Calculated properties

Calculations on Ca4MgTe2S3 (Imm2) with PBEsol yield a hole effective mass (harmonic mean over directions) of 0.376 m_e and a highest zone-center phonon frequency of the computed cell of 307.0 cm-1.
Calculations on Ge vacancy in PtIn6Ge2O9 (Fm-3m) (in the growth that favours it most) with r2SCAN with HSE06 band edges (remark: further charges may be stable) yield a defect formation energy at mid-gap of 4.93 eV.
With r²SCAN, we obtain for Ti2NbIn (Cmcm) a reflectance dip wavelength of 460 nm and a reflectivity at the dip wavelength of 50 %.
Calculations on Cs₂SeS₄ (C2/m, monoclinic) with r2SCAN+rVV10 yield a hull distance of 28 meV atom⁻¹, a cohesion energy of 3.11 eV/atom and a density of 3.71 g/cm3.
Calculations on Be₂CdSe₃ (Fdd2, orthorhombic) with r²SCAN yield an αe of 0.517, a conduction-band polaron binding energy of 21 meV, an electron polaron effective mass of 0.25 m_e, a Fröhlich coupling constant α for holes of 0.910, an E_bind of the hole polaron of 37 meV and an average LO phonon energy of 40 meV.
With r2SCANh, we obtain for Zn₂HgSeTe₂ (Pm, monoclinic) a calculated widest gap in the density of states around EF of 1.039 eV and a calculated energy gap between occupied and unoccupied states of 1.039 eV.
With HSE06, we obtain for the (100) Sn₂RhLa surface (Cmcm, orthorhombic) (4.5 Å film) (remark: doubtful: it includes the strain energy of another functional's geometry) a surface energy γ of 0.94 J m-2.
Calculations on CTl₄Cl₆O (R3m, rhombohedral) with DD-PBE0 yield a calculated Eg of 2.07 eV.